Simulation summary

r²SCAN gives V5Ge3 (I4/mcm) a unit cell volume (32 atoms) of 442.9 Å³ and a volume per atom of 13.84 Å³.
PET-MAD-S 1.6 (machine-learned potential) gives Ti3C2Al (P63/mmc) a volume of the conventional unit cell (Z = 2) of 153.1 Å³.
r²SCAN gives Ca1 Cu2 Ga2 Sc1 (#164) a cell volume V (Z = 1) of 110.8 Å³.
GFN1-xTB (tight binding) gives Pb2 Se4 Si1 (#14) a volume of the conventional unit cell of 710.5 Å³ and a number of formula units Z of 4.